Cu6FeGeS8 [F-43m] by r²SCAN => E_form -0.4 eV/atom
KRbLi2S2 [P4mm] by PBEsol => E_form -1.2 eV/atom